Computed values

tetragonal Zr$_{2}$PdH$_{2}$ [I4/mmm, no. 139]
functional: r²SCAN
resistivity × MFP, worst axis: 9.61 ×10⁻¹⁶ Ω m²

orthorhombic Zr$_{3}$O$_{3}$N$_{2}$ [Cmcm, no. 63]
functional: r²SCAN
shear modulus μ: 74.3 GPa
Young's modulus of elasticity: 196 GPa
Poisson's ratio ν: 0.32
volumetric mass density: 5.06 g/cm³
bulk modulus −V(∂P/∂V): 183 GPa
elastic anisotropy index Aᵁ: 1.1

PtGeO3 [Pnma]
functional: r²SCAN
formation energy per atom: -1.04 eV per atom

Pt4SSe4Te3 [Pm], sheet, 2 layers
functional: r²SCAN+D3(BJ)
energy of cleavage: 0.56 J/m^2

monoclinic SrCa$_{4}$P$_{8}$ [C2/m, no. 12], nitrogen-on-phosphorus substitution (N$_{P}$), site 8j at 0.22 0.35 0.73, in the growth that favours it most
functional: r²SCAN with HSE06 band edges
formation energy in the +2 charge state with the Fermi level at the valence band maximum: 2.00 eV
formation energy in the +1 charge state with the Fermi level at the valence band maximum: 1.47 eV
formation energy in the 0 charge state with the Fermi level at the valence band maximum: 1.19 eV

monoclinic AgSn$_{2}$SbSe$_{4}$ [P2/m, no. 10]
functional: r²SCAN+rVV10
unscreened plasma energy of the conduction electrons: 1.93 eV
smallest principal value of unscreened ħω_p: 1.47 eV
lowest plasmon excitation energy: 15.85 eV
negative of the ratio of the real to the imaginary part of the permittivity at 633 nm: 0.15
total solar absorptance of an opaque surface: 40 %
T$_{vis}$ of a 10 nm film: 19 %

monoclinic Y$_{6}$SiAs$_{2}$Se$_{3}$ [C2/m, no. 12]
functional: r²SCAN
N(E$_{F}$): 0.28 per eV per atom

tetragonal NbPd$_{5}$Cu$_{2}$ [I4/mmm, no. 139]
functional: r²SCAN
unscreened plasma energy of the conduction electrons: 3.53 eV
smallest principal value of unscreened ħω_p: 3.26 eV
lowest plasmon excitation energy: 8.74 eV
negative of the ratio of the real to the imaginary part of the permittivity at 633 nm: 0.14
total solar absorptance of an opaque surface: 36 %
T$_{vis}$ of a 10 nm film: 14 %

monoclinic MnV$_{2}$O$_{6}$
functional: r²SCAN+U and HSE06
clamped-ion dielectric permittivity ε(∞): 5.39
ε$_{ionic}$: 12.6
n: 2.32
birefringence δ: 0.251
reflectance R (hν < E$_{g}$): 0.158
optical polarizability: 14.4 Å³ per formula unit

rhombohedral Cs$_{6}$Fe$_{9}$O$_{16}$ [R32, no. 155]
functional: r²SCAN+U
volumetric mass density: 4.63 g/cm³
decomposition energy ΔE$_{d}$ (compound minus competing phases): 17 meV per atom

monoclinic Ba$_{3}$LaO$_{4}$ [C2/m, no. 12]
functional: r²SCAN
shear modulus μ: 43 GPa
Young's modulus of elasticity: 110 GPa

YIn3Te4 [R-3m]
functional: r²SCAN+rVV10
ε$_{2}$^inter(3 eV): 28
ε$_{2}$^inter(5 eV): 6.9